Simulation summary

At the DFT-r2SCAN level, RuRh3Al4 (space group Pmmm) shows a ΔE_hull of 0.0 meV per atom, an atomisation energy per atom of 5.72 eV/atom, a N(EF) of 0.17 per eV per atom, a bare Sommerfeld coefficient of 3.12 mJ/(mol K²) and a crystal density of 8.15 g cm⁻³.

At the DFT-r2SCAN level, intermetallic Nb3Ga2 (space group P4/mbm) shows a heat capacity at constant volume (50 K) of 23.0 J/(mol K), a heat capacity at constant volume (100 K) of 68.5 J/(mol K), a heat capacity at constant volume (200 K) of 105.0 J/(mol K), a heat capacity at constant volume (298 K) of 115.0 J/(mol K), a heat capacity at constant volume (600 K) of 122.5 J/(mol K) and a heat capacity at constant volume (1000 K) of 124.0 J/(mol K).

At the DFT-r2SCAN level, intermetallic Hf6MnZn5 (space group Immm) shows a ΔE_hull of 22 meV per atom, an atomisation energy per atom of 4.27 eV/atom, a N(EF) of 0.39 per eV per atom, a bare Sommerfeld coefficient of 10.9 mJ/(mol K²), a crystal density of 11.61 g cm⁻³ and an E_form (SOC) of -0.213 eV/atom.

According to PBEsol+DMFT, the titanium indium oxide Ti6In2O (space group P-3m1) (starting from the C2/m structure) has an electronic specific heat coefficient Cel/T of 31.887 mJ/(mol K²).

At the PBEsol+DMFT level, TiMoCu (space group P4/nmm) shows an electronic specific heat coefficient Cel/T of 4.173 mJ/(mol K²).

According to r2SCAN, quasi-harmonic to first order, at constant pressure, with the electrons' part, if any, Mn2GeAs3 (space group Imm2) has a r2SCAN isobaric heat capacity at room temperature of 142.2 J/(mol K).

According to DFT-r2SCAN, intermetallic CaIn5Al (space group P4/mmm) has an atomisation energy per atom of 2.72 eV/atom, a N(EF) of 0.36 per eV per atom, a bare Sommerfeld coefficient of 5.88 mJ/(mol K²) and a crystal density of 5.94 g cm⁻³.

At the DFT-r2SCAN level, intermetallic Cu4ZnAl3 (space group Pmma) shows a ΔE_hull of 27 meV per atom, an atomisation energy per atom of 3.67 eV/atom, a N(EF) of 0.19 per eV per atom, a bare Sommerfeld coefficient of 3.60 mJ/(mol K²) and a crystal density of 6.48 g cm⁻³.

According to PBEsol+DMFT, the hafnium titanium silicide HfTiSi (space group P4/nmm) (+0.8% uniaxial strain parallel to [110]) has an electronic specific heat coefficient Cel/T of 7.314 mJ/(mol K²).

At the r2SCAN+rVV10 level, the lanthanum tin selenide La5SnSe4 (space group I4/m) shows a ΔE_hull of 2 meV per atom, an atomisation energy per atom of 5.56 eV/atom, a N(EF) of 0.47 per eV per atom, a bare Sommerfeld coefficient of 11.1 mJ/(mol K²), a crystal density of 6.32 g cm⁻³ and an E_form (SOC) of -2.020 eV/atom.

At the r2SCAN, harmonic, at constant volume level, Hf4CdC3 (space group P63/mmc) shows a CV(298 K) from r2SCAN harmonic phonons of 160.8 J/(mol K).

At the DFT-r2SCAN level, intermetallic Pd4AuIn3 (space group P4/mmm) shows a ΔE_hull of 16 meV per atom, an atomisation energy per atom of 3.89 eV/atom, a N(EF) of 0.35 per eV per atom, a bare Sommerfeld coefficient of 6.64 mJ/(mol K²), a crystal density of 11.78 g cm⁻³ and an E_form (SOC) of -0.508 eV/atom.

At the DFT-r2SCAN level, intermetallic La2RuCu (space group Fm-3m) shows a ΔE_hull of 103 meV per atom, an atomisation energy per atom of 4.67 eV/atom, a N(EF) of 0.66 per eV per atom, a bare Sommerfeld coefficient of 6.20 mJ/(mol K²) and a crystal density of 7.97 g cm⁻³.

At the r2SCAN+rVV10 level, the gold tin selenide AuSn3Se2 (space group I4/mmm) shows a ΔE_hull of 44 meV per atom, an atomisation energy per atom of 3.59 eV/atom, a N(EF) of 0.27 per eV per atom, a bare Sommerfeld coefficient of 3.90 mJ/(mol K²), a crystal density of 7.97 g cm⁻³ and an E_form (SOC) of -0.313 eV/atom.

At the DFT-r2SCAN level, HoPS (space group Pnma) shows a vibrational entropy at 50 K of 7.2 J/(mol K), a vibrational entropy at 100 K of 25.5 J/(mol K), a vibrational entropy at 200 K of 60.3 J/(mol K), a vibrational entropy at 298 K of 86.1 J/(mol K), a vibrational entropy at 600 K of 135.6 J/(mol K) and a vibrational entropy at 1000 K of 173.1 J/(mol K).

According to DFT-r2SCAN, the lithium lanthanum oxide LiLaO2 (space group P21/c) has a heat capacity at constant volume (50 K) of 12.0 J/(mol K), a heat capacity at constant volume (100 K) of 35.2 J/(mol K), a heat capacity at constant volume (200 K) of 67.6 J/(mol K), a heat capacity at constant volume (298 K) of 82.0 J/(mol K), a heat capacity at constant volume (600 K) of 94.8 J/(mol K) and a heat capacity at constant volume (1000 K) of 98.0 J/(mol K).

At the PBEsol+DMFT level, Ti4NiCo (space group P4/mmm) shows an electronic specific heat coefficient Cel/T of 17.892 mJ/(mol K²).

According to PBEsol+DMFT, RuH (space group Fm-3m) has an electronic specific heat coefficient Cel/T of 3.300 mJ/(mol K²).

According to PBEsol+DMFT, intermetallic W5Ti3 (space group Pm) has an electronic specific heat coefficient Cel/T of 19.176 mJ/(mol K²).

According to DFT-PBEsol, the lanthanum yttrium phosphide LaY3P4 (space group Pm-3m) has a mean linear thermal expansivity at room temperature of 9.250 ppm/K, a mode-averaged Grüneisen parameter at room temperature of 1.449, a molar heat capacity at constant pressure and 300 K of 186.08 J/(mol K) and an entropy at 298.15 K of 233.36 J/(mol K).

According to DFT-r2SCAN, intermetallic Ti8Mo2Ir (space group C2/m) has a ΔE_hull of 24 meV per atom, an atomisation energy per atom of 5.34 eV/atom, a N(EF) of 0.99 per eV per atom, a bare Sommerfeld coefficient of 25.7 mJ/(mol K²), a crystal density of 7.17 g cm⁻³ and an E_form (SOC) of -0.259 eV/atom.

According to PBEsol+DMFT, the cobalt boride CoB (space group Cmcm) has an electronic specific heat coefficient Cel/T of 1.974 mJ/(mol K²). Experiment gives CoB (Pnma) a Sommerfeld coefficient of 0.66 mJ/(mol K²).

At the DFT-r2SCAN level, the scandium gallium phosphide Sc2GaP (space group Cmcm) shows a ΔE_hull of 8 meV per atom, an atomisation energy per atom of 4.75 eV/atom, a N(EF) of 0.47 per eV per atom, a bare Sommerfeld coefficient of 4.40 mJ/(mol K²) and a crystal density of 4.07 g cm⁻³.

At the r2SCAN+rVV10 level, LiO8 (space group P2/m) shows a ΔE_hull of 51 meV per atom, an atomisation energy per atom of 3.06 eV/atom, a N(EF) of 0.14 per eV per atom, a bare Sommerfeld coefficient of 2.97 mJ/(mol K²) and a crystal density of 2.14 g cm⁻³.